DFT results

Within vdW-DF-cx, the La-Rh-Sn compound LaRhSn3 [I4mm, tetragonal] is found to have a cell volume V of 250.5 Å³, a number of formula units Z of 2 and a volume per atom of 25.05 Å³.

Within r2SCANh, ZnAl31As31Po [R3m] is found to have a conventional cell volume (hexagonal axes, 192 atoms) of 4414 Å³ and a volume per atom of 22.99 Å³.

Pt2STe3 [C2/m, monoclinic] was studied in r2SCAN+rVV10, where its cell volume (24 atoms) equals 625.7 Å³.

Within vdW-DF3-opt2, DyAs [Fm-3m] is found to have a unit cell volume of 191.7 Å³, a number of atoms in the cell of 8 and a volume per atom of 23.96 Å³.

AsBr3Ca3 [Pm-3m, cubic] was studied in r²SCAN, where its cell volume equals 207.5 Å³ and its number of atoms in the cell equals 7.

Within PBEsol, Co2Ni2Al3 [R-3m] is found to have a unit cell volume (hexagonal axes) of 253.6 Å³, a number of formula units Z of 3 and a volume per atom of 12.07 Å³.

LiH (lithium hydride) [Fm-3m, cubic] was studied in PET-OMat-S (machine-learned potential), where its unit cell volume (8 atoms) equals 63.82 Å³.

Within SevenNet-0+D3(BJ) (machine-learned potential), NbO4Sb [C2/c, monoclinic] is found to have a unit cell volume (Z = 4) of 311.2 Å³.

Within r²SCAN, Cr5B (chromium boride) [I4/mmm, tetragonal] is found to have a unit cell volume of 144.6 Å³ and a number of formula units Z of 2.

NbZn2 [Fd-3m] was studied in PBE, where its unit cell volume (Z = 8) equals 361.8 Å³ and its volume per atom equals 15.08 Å³.

Ba4LiO12Sb3 [Im-3m, cubic] was studied in r²SCAN, where its cell volume equals 559.2 Å³ and its number of formula units Z equals 2.

VSnAs2 (vanadium tin arsenide) [Cm, monoclinic] was studied in r2SCAN+rVV10, where its unit cell volume equals 346.2 Å³ and its number of atoms in the cell equals 16.

Within r²SCAN, LaY2TiO6 (lanthanum yttrium titanium oxide) [P3m1, trigonal] is found to have a unit-cell volume of 132.8 Å³ and a number of formula units Z of 1.

Nb6Pd3Au [Amm2] was studied in r2SCAN+SOC, where its volume of the conventional unit cell (20 atoms) equals 340.0 Å³.

Sc6Te4S [C2/m] was studied in PET-OMat-S (machine-learned potential), where its volume of the conventional unit cell equals 548.5 Å³ and its number of formula units Z equals 2.

double perovskite Cs2NaFeCl6 [Fm-3m] was studied in vdW-DF-cx, where its volume of the conventional unit cell equals 1092 Å³, its number of formula units Z equals 4 and its volume per atom equals 27.31 Å³.

CsCdH3 (cesium cadmium hydride) [Pm-3m, cubic] was studied in SevenNet-0 (machine-learned potential), where its unit-cell volume (5 atoms) equals 81.52 Å³.

Hg2Pb2SSe3 [R3m, rhombohedral] was studied in PET-OMat-S (machine-learned potential), where its unit cell volume (hexagonal axes) equals 816.3 Å³, its number of formula units Z equals 3 and its volume per atom equals 34.01 Å³.

Ag4V2O7 (silver vanadium oxide) [R-3, rhombohedral] was studied in r2SCAN+rVV10, where its volume of the unit cell (hexagonal axes) equals 775.7 Å³ and its number of atoms in the cell equals 39.

Within r²SCAN, half-Heusler PdSbSc is found to have a cell volume of 255.2 Å³ and a number of formula units Z of 4.

the Ni-Ag-In-Bi compound NiAg3InBi [P3m1, trigonal] was studied in r²SCAN, where its unit cell volume (6 atoms) equals 116.5 Å³.

the Al-In compound Al3In [Pm-3m, cubic] was studied in PBE, where its unit cell volume equals 77.23 Å³ and its number of atoms in the cell equals 4.

AsNbO4 [Pmn21, orthorhombic] was studied in PBE+D3(BJ), where its cell volume V equals 178.1 Å³ and its number of atoms in the cell equals 12.

Within r2SCAN+rVV10, Mg2Zr5O12 [P-1] is found to have a cell volume V (19 atoms) of 221.0 Å³ and a volume per atom of 11.63 Å³.

BrClSe2V2 [Pm, monoclinic] was studied in rVV10, where its volume of the conventional unit cell (6 atoms) equals 136.3 Å³.

Within r²SCAN, AsBrLa4Sc4Se10 [P1, triclinic] is found to have a unit cell volume of 1046 Å³ and a number of formula units Z of 2.

Within PET-OMat-S (machine-learned potential), the Co-Ni-Al-In compound Co4Ni2Al5In [I4/mmm, tetragonal] is found to have a unit cell volume of 297.7 Å³ and a number of formula units Z of 2.

AsSbSrZn2 [P3m1, trigonal] was studied in r²SCAN, where its volume of the conventional unit cell (5 atoms) equals 123.9 Å³.

Within r2SCAN+U, CuNi2AsO6 [R3] is found to have a cell volume (hexagonal axes) of 286.8 Å³ and a number of atoms in the cell of 30.

GeSi4 [C2/m, monoclinic] was studied in PBEsol, where its volume of the conventional unit cell equals 417.6 Å³ and its number of formula units Z equals 4.

Within LDA, TiWO4 (titanium tungsten oxide) [P-421m, tetragonal] is found to have a cell volume (Z = 2) of 127.0 Å³ and a volume per atom of 10.58 Å³.

defect chalcopyrite Ga2Te4Zn was studied in PBE, where its unit cell volume (14 atoms) equals 442.4 Å³.